Computed values

| crystal | symmetry | experiment | functional | result |
|---|---|---|---|---|
| Mo<sub>3</sub>Ir<sub>5</sub> | No. 38 | - | r2SCAN meta-GGA | shear modulus of elasticity 202 GPa; E 508 GPa; Poisson ratio 0.26; theoretical density 17.8 g/cc; bulk modulus of elasticity 347 GPa; A<sub>U</sub> 0.04 |
| LaNi4Rh | Cmmm | - | r2SCAN meta-GGA | shear modulus of elasticity 63.5 GPa; E 167 GPa; Poisson ratio 0.32; theoretical density 8.99 g/cc; bulk modulus of elasticity 153 GPa; A<sub>U</sub> 0.23 |
| calcium magnesium dioxide (CaMgO<sub>2</sub>) | No. 59 | - | r2SCAN meta-GGA | shear modulus of elasticity 92.7 GPa; E 226 GPa; Poisson ratio 0.22; theoretical density 3.46 g/cc; bulk modulus of elasticity 135 GPa; A<sub>U</sub> 0.06 |
| La<sub>3</sub>CuZn<sub>3</sub> | No. 44 | - | r2SCAN meta-GGA | shear modulus of elasticity 13.1 GPa; E 35.8 GPa; Poisson ratio 0.37; theoretical density 6.54 g/cc; bulk modulus of elasticity 44.5 GPa; A<sub>U</sub> 5.1 |
| Mg<sub>2</sub>IrGa | No. 194 | - | r2SCAN meta-GGA | shear modulus of elasticity 43.7 GPa; E 115 GPa; Poisson ratio 0.32; theoretical density 7.42 g/cc; bulk modulus of elasticity 100 GPa; A<sub>U</sub> 0.20 |
| Sm2Pd2In | P4/mbm | - | r2SCAN meta-GGA | shear modulus of elasticity 32.2 GPa; E 86.1 GPa; Poisson ratio 0.34; theoretical density 9.12 g/cc; bulk modulus of elasticity 87.9 GPa; A<sub>U</sub> 0.52 |
| Pr<sub>3</sub>Ir<sub>7</sub>Ga<sub>2</sub> | No. 166 | - | r2SCAN meta-GGA | shear modulus of elasticity 84 GPa; E 219 GPa |
| Ca2Pt2Si | Fdd2 | - | r2SCAN meta-GGA | shear modulus of elasticity 38.8 GPa; E 101 GPa; Poisson ratio 0.30; theoretical density 7.91 g/cc; bulk modulus of elasticity 83.5 GPa; A<sub>U</sub> 0.28 |
| SrCaPdPt | No. 38 | - | r2SCAN meta-GGA | shear modulus of elasticity 24.8 GPa; E 64.4 GPa; Poisson ratio 0.30; theoretical density 7.18 g/cc; bulk modulus of elasticity 52.6 GPa; A<sub>U</sub> 0.27 |
| Sc<sub>3</sub>CuC<sub>4</sub> | No. 71 | - | r2SCAN meta-GGA | shear modulus of elasticity 103 GPa; E 255 GPa; Poisson ratio 0.24; theoretical density 4.46 g/cc; bulk modulus of elasticity 163 GPa; A<sub>U</sub> 0.40 |
| CH<sub>2</sub>HgN<sub>5</sub> | No. 14 | - | r2SCAN+rVV10 | shear modulus of elasticity 9.5 GPa; E 25.7 GPa; Poisson ratio 0.36; theoretical density 4.47 g/cc; bulk modulus of elasticity 23.9 GPa; A<sub>U</sub> 5.6 |
| BaAu<sub>2</sub>AsSe<sub>4</sub> | No. 23 | - | r2SCAN+rVV10 | shear modulus of elasticity 5.9 GPa; E 16.8 GPa; Poisson ratio 0.41; theoretical density 6.94 g/cc; bulk modulus of elasticity 32.6 GPa; A<sub>U</sub> 12 |
| KHS2O7 | P21/c | - | r2SCAN meta-GGA | shear modulus of elasticity 8.5 GPa; E 21.9 GPa; Poisson ratio 0.28; theoretical density 2.38 g/cc; bulk modulus of elasticity 16.6 GPa; A<sub>U</sub> 0.45 |
| Sc<sub>4</sub>PtZn<sub>3</sub> | No. 47 | - | r2SCAN meta-GGA | shear modulus of elasticity 52.5 GPa; E 133 GPa; Poisson ratio 0.27; theoretical density 6.52 g/cc; bulk modulus of elasticity 95.2 GPa; A<sub>U</sub> 0.94 |
| La3CuAg2In3 | P-62m | - | r2SCAN meta-GGA | shear modulus of elasticity 27.9 GPa; E 73.1 GPa; Poisson ratio 0.31; theoretical density 7.63 g/cc; bulk modulus of elasticity 64.5 GPa; A<sub>U</sub> 0.48 |
| MnCu5Ga2 | P4/mmm | - | r2SCAN meta-GGA | shear modulus of elasticity 40.6 GPa; E 111 GPa; Poisson ratio 0.36; theoretical density 8.45 g/cc; bulk modulus of elasticity 136 GPa; A<sub>U</sub> 15 |
| rutile germanium(IV) oxide | No. 136 | shear modulus 150.8 GPa (rutile structure, 298 K, isotropic average), Young's modulus 378 GPa (tetragonal), Poisson's ratio 0.256 (rutile, 293 K, Hill average of single-crystal elastic constants, ultrasonic pulse), density 6.26 g/cm³ (rutile, X-ray), bulk modulus 259 GPa (tetragonal) | r2SCAN meta-GGA | shear modulus of elasticity 149 GPa; E 373 GPa; Poisson ratio 0.25; theoretical density 6.22 g/cc; bulk modulus of elasticity 244 GPa; A<sub>U</sub> 1.1 |
| Sr<sub>2</sub>PdPt<sub>2</sub> | No. 71 | - | r2SCAN meta-GGA | shear modulus of elasticity 33.0 GPa; E 87.6 GPa; Poisson ratio 0.33; theoretical density 9.64 g/cc; bulk modulus of elasticity 82.4 GPa; A<sub>U</sub> 1.0 |
| CoRuAl<sub>2</sub> | No. 123 | - | r2SCAN meta-GGA | shear modulus of elasticity 126 GPa; E 306 GPa; Poisson ratio 0.21; theoretical density 7.13 g/cc; bulk modulus of elasticity 175 GPa |
| Li<sub>3</sub>Sc<sub>5</sub>S<sub>8</sub> | No. 166 | - | r2SCAN meta-GGA | shear modulus of elasticity 53 GPa; E 129 GPa |
| Tb<sub>2</sub>Ti<sub>2</sub>O<sub>5</sub>S<sub>2</sub> | No. 139 | - | r2SCAN+rVV10 | shear modulus of elasticity 69 GPa; E 180 GPa |
| NiTaO<sub>4</sub> | No. 109 | - | r2SCAN meta-GGA | shear modulus of elasticity 95 GPa; E 246 GPa |
| SnH5C2PO3 | Cc | - | r2SCAN+rVV10 | shear modulus of elasticity 10.6 GPa; E 26.2 GPa; Poisson ratio 0.24; theoretical density 2.84 g/cc; bulk modulus of elasticity 15.3 GPa; A<sub>U</sub> 3.4 |
| SrMg6In2 | P4/mmm | - | r2SCAN meta-GGA | shear modulus of elasticity 22 GPa; E 55 GPa |
| BaSn2O3 | C2 | - | r2SCAN meta-GGA | shear modulus of elasticity 15.6 GPa; E 41.4 GPa; Poisson ratio 0.33; theoretical density 5.49 g/cc; bulk modulus of elasticity 39.6 GPa; A<sub>U</sub> 0.99 |
| OsGe2 | C2/m | - | r2SCAN meta-GGA | shear modulus of elasticity 120 GPa; E 294 GPa |
| MgSO4 | Pnma | - | r2SCAN meta-GGA | shear modulus of elasticity 50 GPa; E 122 GPa |
| dicalcium plumbide (Ca<sub>2</sub>Pb) | No. 62 | - | r2SCAN meta-GGA | shear modulus of elasticity 18.2 GPa; E 45.7 GPa; Poisson ratio 0.25; theoretical density 4.88 g/cc; bulk modulus of elasticity 29.3 GPa; A<sub>U</sub> 0.58 |
| YPdCuGa2 | I-4m2 | - | r2SCAN meta-GGA | shear modulus of elasticity 29.0 GPa; E 79.9 GPa; Poisson ratio 0.38; theoretical density 7.49 g/cc; bulk modulus of elasticity 106 GPa; A<sub>U</sub> 0.59 |
| AgTe<sub>2</sub> | No. 58 | - | r2SCAN+rVV10 | shear modulus of elasticity 14.9 GPa; E 40.6 GPa; Poisson ratio 0.37; theoretical density 6.99 g/cc; bulk modulus of elasticity 49.5 GPa; A<sub>U</sub> 0.42 |
| NiRh<sub>2</sub>Al<sub>4</sub> | No. 166 | - | r2SCAN meta-GGA | shear modulus of elasticity 82.7 GPa; E 213 GPa; Poisson ratio 0.29; theoretical density 6.25 g/cc; bulk modulus of elasticity 166 GPa; A<sub>U</sub> 0.03 |
| SrMg2Rh | Cmcm | - | r2SCAN meta-GGA | shear modulus of elasticity 23.2 GPa; E 58.6 GPa; Poisson ratio 0.26; theoretical density 4.06 g/cc; bulk modulus of elasticity 39.9 GPa; A<sub>U</sub> 0.47 |